According to r²SCAN+U and HSE06, BaMn(BO3)2 (R-3) has a highest polar longitudinal frequency of 1367 cm-1. According to r2SCAN, PtCuSi (F4̄3m, no. 216) has a reflectance (450 nm) of 58 %, a reflectance (550 nm) of 78 %, a reflectance (633 nm) of 90 % and a reflectance (650 nm) of 91 %. According to r2SCAN, a (1 1 0) slab of VNiP (Pnma, no. 62) (P-terminated, with Ni beneath) has a tensile surface stress averaged over directions of 1.9 N/m. At the r2SCAN level, Ru₃Pt₅ (P4/mmm, no. 123) shows a sizes of spin moments (with spin-orbit coupling, Ru) of 0.42 μB, a sizes of spin moments (with spin-orbit coupling, Pt) of 0.08 μB and a net spin moment (with spin-orbit coupling) of 0.68 μB per formula unit. At the r2SCAN level, La₂AgAu (Pm, no. 6) shows a nearest neighbours (Ag–Au) of 3.08 Å, a nearest neighbours (La–Ag) of 3.21 Å and a nearest neighbours (La–Au) of 3.21 Å. At the r²SCAN+rVV10 with HSE06 band edges level, R3̄m Ca₂AsI(101̄4)/P6₃/mmc BaAgSb(112̄0) shows a valence offset (film less substrate) of -1.15 eV and a conduction offset (film less substrate) of 0.59 eV. According to r2SCAN, Sc13Zr3 (Amm2) has a formation energy of 0.07 eV per atom. At the r2SCAN level, LiSiBO₄ (I4̄, no. 82) (remark: signs depend on the cell's orientation) shows an ions' part of the Pockels coefficient (r63) of -0.60 pm/V, an ions' part of the Pockels coefficient (r13) of -0.26 pm/V, an ions' part of the Pockels coefficient (r51) of -0.22 pm/V and an ions' part of the Pockels coefficient (r41) of -0.26 pm/V.